Simulation summary

crystal  space group  functional  refractive index at long wavelengths  electronic permittivity  refractive index at 589 nm  birefringence at long wavelengths  birefringence at 589 nm  onset of direct absorption at 1 per μm [eV]
Cs₄Hg₂PbSn  Amm2, #38  r2SCAN shifted to the HSE06 gap + spin-orbit coupling  3.33  11.1  3.18  0.815  1.343  0.80